With PBE, we obtain for ordered W$_{0.5}$Mo$_{0.5}$O$_{3}$ (Pmma) a formation energy of -2.06 eV/atom.

Calculations on SrCaAu2Si2 (P-6m2) with r2SCAN yield a bulk modulus of 69 GPa.